crystal; space group; theory; result
Ca3Na2O10Si3; #15; PBE0; cell volume (Z = 4) 953.3 Å³
Ag4Cu; #63; MACE-MPA-0 (machine-learned potential); "unit cell volume (Z = 4) 338.1 Å³; volume per atom 16.90 Å³"